| Formula | Space group | Case | Theory | Result |
|---|---|---|---|---|
| hexagonal YGaO3 | P63cm | - | HSE06 hybrid DFT | high-frequency dielectric constant 3.70; refr. index 1.92; birefringence 0.006; reflectivity below the band gap 0.100; electronic part of the polarisability (α_el) 6.94 Å³ per formula unit |
| YAgS2(100) slab | P2/m | thickness t = 19.4 Å | N12 | conduction band minimum below the vacuum level 2.68 eV |